We ran DFT (LDA) on Co1 Fe3 Ni8 [Cmmm] (remark: another spin order may be lower) and found that its total magnetic moment is 14.68 μB per formula unit.

We ran r2SCAN+U on Hf1 O6 Pt2 [P-31m] and found that its total spin moment per formula unit is 0.00 μB.

We ran DFT-r2SCAN on Ba7 Fe4 Mg1 Mn4 O24 [Cm] and found that its net moment is 28.0 μB/formula unit.

When Cl2 Na5 P1 S4 [Amm2] is calculated with r2SCAN+rVV10, the total spin moment per formula unit is 0.00 μB.

We ran r2SCAN+rVV10 on Pb2GeS4 [P21/c] and found that its total magnetic moment is 0.00 μB/formula unit.

We ran DFT-r2SCAN on Fe4 Pt5 V1 [P4/mmm] and found that its total magnetic moment is 0.00 μB per formula unit.

When Al2 Ga1 N3 [Cm] is calculated with r2SCAN+rVV10, the total magnetic moment is 0.00 μB/formula unit.

We ran DFT-r2SCAN on Nb1 O5 P1 [P42/m] and found that its total magnetic moment is 0.00 μB per formula unit.

When Al2 Au3 Ga1 Os2 [P4/mmm] is calculated with DFT-PBEsol, the total spin moment per formula unit is 0.00 μB.

We ran DFT-r2SCAN on Y6NiPd2 [P21/c] and found that its net moment per formula unit is 0.9 μB.

When B1 Rh1 Ru2 Y1 [P4/mmm] is calculated with DFT-PBEsol, the total magnetic moment per formula unit is 0.00 μB.

We ran DFT-r2SCAN on Au2 Cd3 In1 [Pmc21] and found that its magnetic moment is 0.00 μB/formula unit.

We ran BLYP on ilmenite-type MnGeO3 [R-3] and found that its total magnetic moment per formula unit is 0.00 μ_B.

We ran DFT-r2SCAN on YMnAu4 [P4/mmm] (remark: other calculations of this phase find no net moment) and found that its magnetic moment is 4.19 μB/formula unit.

We ran r2SCAN+rVV10 on Se4 Te1 Y5 [C2/m] and found that its net moment per formula unit is 0.00 μB.

When La8 Mn4 O17 [C2] is calculated with DFT-r2SCAN (remark: another spin order may be lower), the total magnetic moment per formula unit is 18.01 μB.

We ran DFT-HSE06 on Cu3 Mn4 O12 Sr1 [Im-3] (remark: the magnetic order is undecided) and found that its total magnetic moment is 9.0 μB per formula unit.

We ran DFT-r2SCAN on Sc7Si3 [I4/mcm] and found that its total magnetic moment is 0.00 μB per formula unit.

We ran DFT-r2SCAN on O9 Sr3 V2 W1 [P63/mmc] and found that its net moment is 0.00 μB/formula unit.

When Li7 Nb1 O6 [R3] is calculated with r2SCAN+rVV10, the total magnetic moment per formula unit is 0.00 μB.

We ran DFT-r2SCAN on Ho1 Ir1 Si1 [Pnma] (remark: 4f moments left out) and found that its total spin moment per formula unit is 0.00 μB.

We ran r2SCAN+rVV10 on B8 Mg2 Na2 Tb3 Zr2 [P-3m1] (remark: 4f moments left out) and found that its net moment is 0.00 μB/formula unit.

When Al1 Fe1 O6 Rh2 [P-6m2] is calculated with r2SCAN+U, the net moment is 0.00 μB/formula unit.

We ran DFT-PBEsol on Fe2 Ge1 Sn1 [P-6m2] (remark: another spin order may be lower) and found that its total spin moment per formula unit is 3.03 μB.